Calculated properties

Im-3m Mo(100) on P43212 ZnP2(001) / r2SCAN+rVV10 with HSE06 band edges (remark: this method failed a lab check: a barrier's change between two metals on one substrate) / n-type barrier height: 1.08 eV / p-type barrier height: 1.04 eV
Nb2AlC(0001)/CaGeN2(101) stack / r2SCAN+rVV10 with HSE06 band edges (remark: this method failed a lab check: a barrier's change between two metals on one substrate) / n-type barrier height: 1.65 eV / p-type barrier height: 2.36 eV